Computed values

CeMnON (Pmc21)
functional: r²SCAN
net magnetic moment μ: 0.00 μ_B/atom